DFT-r2SCAN run on IrSb2 (P2_1/c, #14) finished: temperature derivative of the energy gap at 300 K = -0.56 meV/K, ΔE_g(ZPR) = -66 meV, vibrational correction to the energy gap at 300 K including zero-point motion = -193 meV, temperature-induced bandgap shift from 0 K to 300 K = -127 meV, mean ε_∞ = 21.10
DFT-r2SCAN run on CdSiSb2 (I-42d) finished: thermal expansion contribution to the band gap temperature coefficient at 300 K = -0.23 meV/K, band gap shift due to zero-point lattice expansion = -30 meV, thermal expansion contribution to the band gap renormalization at 300 K (including zero-point expansion) = -79 meV
DFT-r2SCAN run on Rb6AlSb3 (P2_1/m, #11) (remark: The slope is steeper than 3 meV/K, far beyond any that we have tested, so it's doubtful; By 300 K the gap moves by over half of itself, which is too much for a theory of second order) finished: thermal expansion contribution to the band gap temperature coefficient at 300 K = -0.22 meV/K, band gap shift due to zero-point lattice expansion = -12 meV, thermal expansion contribution to the band gap renormalization at 300 K (including zero-point expansion) = -74 meV
DFT-r2SCAN run on Ga2S3 (Cm, #8) finished: thermal expansion contribution to the band gap temperature coefficient at 300 K = -0.06 meV/K, band gap shift due to zero-point lattice expansion = -10 meV, thermal expansion contribution to the band gap renormalization at 300 K (including zero-point expansion) = -21 meV
DFT-r2SCAN run on calcite-type AlBO3 (R-3c, #167) finished: thermal expansion contribution to the band gap temperature coefficient at 300 K = -0.05 meV/K, band gap shift due to zero-point lattice expansion = -26 meV, thermal expansion contribution to the band gap renormalization at 300 K (including zero-point expansion) = -32 meV
DFT-r2SCAN run on PtIn6Ga2O8 (Fm-3m, #225) finished: thermal expansion contribution to the band gap temperature coefficient at 300 K = -0.09 meV/K, band gap shift due to zero-point lattice expansion = -24 meV, thermal expansion contribution to the band gap renormalization at 300 K (including zero-point expansion) = -39 meV
DFT-r2SCAN run on ordered In0.5Al0.5P (I-42d, #122) finished: thermal expansion contribution to the band gap temperature coefficient at 300 K = 0.04 meV/K, band gap shift due to zero-point lattice expansion = 10 meV, thermal expansion contribution to the band gap renormalization at 300 K (including zero-point expansion) = 17 meV
DFT-r2SCAN run on HfSiO4 (I41/amd) finished: thermal expansion contribution to the band gap temperature coefficient at 300 K = -0.05 meV/K, band gap shift due to zero-point lattice expansion = -33 meV, thermal expansion contribution to the band gap renormalization at 300 K (including zero-point expansion) = -40 meV
DFT-r2SCAN run on ordered Ga0.25Al0.75N (Pmn2_1, #31) finished: thermal expansion contribution to the band gap temperature coefficient at 300 K = -0.08 meV/K, band gap shift due to zero-point lattice expansion = -67 meV, thermal expansion contribution to the band gap renormalization at 300 K (including zero-point expansion) = -76 meV